When a film of Pm-3m Ca3BiN(110) on Pm-3m SrTiO3(110) is calculated with r²SCAN+rVV10, the work of separation W_sep is 0.87 J m⁻² and the closest atomic contact across the interface is 2.28 angstrom.

We ran LDA on the Bi4ScMg2Ba2(001) surface (C2/m, No. 12) (7.2 Å slab) (remark: doubtful: it includes the strain energy of another functional's geometry) and found that its surface energy is 0.6 J m⁻².

When ScIrSi (Pnma) is calculated with r²SCAN + spin-orbit coupling (remark: The undoped crystal's own electrons and holes change the coefficient by 10 μV/K or more up to 10²¹ per cm³ at 300 K, up to 10²¹ at 600 K and up to 10²¹ at 900 K, and the second set's often at heavier doping and lower temperature too. Those values, of which some even have their sign reversed, hang on the overlap, and on giving electrons and holes the same relaxation time. HSE06 gives these bands no gap), the σ_aa/τ at zero doping and T = 300 K is 38 ×10¹⁸ per Ω m s, the σ_aa/τ at zero doping and T = 600 K is 40 ×10¹⁸ per Ω m s, the σ_aa/τ at zero doping and T = 900 K is 43 ×10¹⁸ per Ω m s, the intrinsic b-axis conductivity normalised by the relaxation time τ at 300 K is 73 ×10¹⁸ per Ω m s, the intrinsic b-axis conductivity normalised by the relaxation time τ at 600 K is 76 ×10¹⁸ per Ω m s and the intrinsic b-axis conductivity normalised by the relaxation time τ at 900 K is 81 ×10¹⁸ per Ω m s.

When 1T-TiS2 (P-3m1, No. 164) is calculated with HSE06 + spin-orbit coupling, the intrinsic a-axis thermopower at 300 K is 436 μV/K, the intrinsic a-axis thermopower at 600 K is 194 μV/K, the intrinsic a-axis thermopower at 900 K is 105 μV/K, the thermoelectric power of the undoped crystal parallel to the c axis at 300 K is -551 μV/K, the thermoelectric power of the undoped crystal parallel to the c axis at 600 K is 17 μV/K and the thermoelectric power of the undoped crystal parallel to the c axis at 900 K is 204 μV/K.

We ran r²SCAN+U on MnBa3Sb2O9 (P-3m1, No. 164) and found that its average partial charge on barium by Bader partitioning is 1.59 e, its average partial charge on manganese by Bader partitioning is 1.60 e, its average partial charge on antimony by Bader partitioning is 2.99 e and its average partial charge on oxygen by Bader partitioning is -1.37 e.

We ran r²SCAN on Bi2Mo3O12 (P21/c) and found that its single-crystal elastic constant C44 is 25.1 GPa, its single-crystal elastic constant C55 is 15.4 GPa, its single-crystal elastic constant C66 is 34.3 GPa, its single-crystal elastic constant C15 is 5.9 GPa, its single-crystal elastic constant C25 is -4.0 GPa and its single-crystal elastic constant C35 is -4.9 GPa.

When Ni6Cd2PbTe3O18 (P6_3/m, No. 176) is calculated with r²SCAN+U, the average partial charge on lead by Bader partitioning is 1.50 e, the average partial charge on cadmium by Bader partitioning is 1.40 e, the average partial charge on nickel by Bader partitioning is 1.33 e, the average partial charge on tellurium by Bader partitioning is 3.37 e and the average partial charge on oxygen by Bader partitioning is -1.25 e.

We ran r²SCAN on Mg6InGa (C2/m) (remark: metallic, and in good metals electrons carry most of the heat) and found that its K/G is 2.06, its v_l is 4.82 km/s, its sound velocity v_T (shear mode) is 2.61 km/s, its mean sound velocity v_m is 2.92 km/s, its Debye temperature is 313 K and its minimum lattice thermal conductivity is 0.73 W m⁻¹ K⁻¹.

When half-Heusler IrHfAs is calculated with r²SCAN, the volume per atom is 19 Å^3/atom.

When LaMg3Bi3 (R-3) is calculated with r²SCAN+rVV10, the m_h* (ab plane) is 0.91 mₑ and the c-axis hole effective mass is 0.21 mₑ.

When Al4Ga3Ba2Ge (P-4m2, No. 115) (under biaxial strain of +1.5% in the (001) plane) is calculated with HSE03, the calculated energy gap is 0.0 eV.

We ran HSE on NbLi5O5 (C2/m, No. 12) and found that its largest eigenvalue of the κ_l tensor at 300 K (HSE06 + BTE) is 5.36 W m⁻¹ K⁻¹.